First-principles data

PET-OMat-S (machine-learned potential) predicts that PtPdCd (space group C2/m) (on the lattice of PtPdIn) has a lowest optical phonon at the zone centre (negative if imaginary) of 77.16 cm⁻¹.
GFN1-xTB (tight binding) predicts that GeSiSn (space group C2/m) (-2.4% (100) biaxial strain, out-of-plane dimension fixed) has a lowest optical phonon at the zone centre (negative if imaginary) of 38.69 cm⁻¹.
DFT (r2SCAN) gives Ag8CuNi intermetallic (space group Cmmm) (+3% (001) biaxial strain, out-of-plane dimension fixed) a lowest optical phonon at the zone centre (negative if imaginary) of 51.44 cm⁻¹.
Tersoff (force field) predicts that beryllium oxide (BeO) (space group P4_2/mnm) has a lowest optical phonon at the zone centre (negative if imaginary) of 189.5 cm⁻¹.
DFT (r2SCAN) predicts that cadmium zinc selenide (Cd3Zn4Se7) (space group R3m) ((0001)-plane biaxial strain: -2%) has a lowest optical phonon at the zone centre (negative if imaginary) of 20.22 cm⁻¹.
PET-OMat-S (machine-learned potential) gives rubidium tin hydride (Rb2SnH6) (space group Fm-3m) a lowest optical phonon at the zone centre (negative if imaginary) of 65.47 cm⁻¹.
hybrid DFT (HSE06) predicts that CGe4Si (space group P3m1) (P = 4.5 GPa) has a lowest optical phonon at the zone centre (negative if imaginary) of 64.38 cm⁻¹.
DFT (r2SCAN) predicts that CGa2S (space group P-4m2) has a lowest optical phonon at the zone centre (negative if imaginary) of 154.2 cm⁻¹, a mean lattice thermal conductivity at 300 K of 46.33 W/(m K), a lattice thermal conductivity across the c axis at 300 K of 52.80 W/(m K), a lattice thermal conductivity along the c axis at 300 K of 33.38 W/(m K) and a mean lattice thermal conductivity at 300 K with a single isotope of each element of 48.73 W/(m K).
rVV10 gives mercury thallium fluoride (HgTlF6) (space group P-1) a lowest optical phonon at the zone centre (negative if imaginary) of 62.06 cm⁻¹.
hybrid DFT (HSE06) gives TiPt4Al intermetallic (space group Cmmm) ((001)-plane biaxial strain: +2%) a lowest optical phonon at the zone centre (negative if imaginary) of 54.93 cm⁻¹.
DFT-PBEsol predicts that Sn4SSeTe2 (space group R3m) (+2.4% biaxial strain in the (11-20) plane) (remark: doubtful: the cells may differ in a second way, such as a distortion that only some of them made, so their differences needn't come from the stated change) has a lowest optical phonon at the zone centre (negative if imaginary) of 42.27 cm⁻¹.
DFT-PBEsol predicts that tungsten ruthenium nitride (W3RuN4) (space group P3m1) has a lowest optical phonon at the zone centre (negative if imaginary) of 49.67 cm⁻¹.